Cs$_{2}$Tl$_{3}$I$_{2}$Br$_{3}$ (space group C2/m) | LDA | unit cell volume (20 atoms): 785.7 Å³